Computed values

Al<sub>2</sub>TaW [Cmmm, No. 65] was studied in HSE06, where its calculated VBM–CBM gap equals 0.00 eV.